DFT results

| Compound | Symmetry | Case | Functional | Isolated monolayer bandgap (HSE06) [eV] |
|---|---|---|---|---|
| triclinic Sr₂Pb₆La₄V₅S₂₂ | P1̄, #2 | orbitals: La Pb S Sr V | the single-layer tool (HSE06, on r2SCAN+rVV10's structure) | 0.81 |